crystal & space group & theory & undoped carriers of each sign (900 K) [per cm³] \\
\hline
Cs2SiP2 & Ibam & r2SCAN + SOC & 9.7e+15 \\
monoclinic YSbS$_{3}$ & P2$_{1}$/m, #11 & HSE06 + SOC & 3.2e+16 \\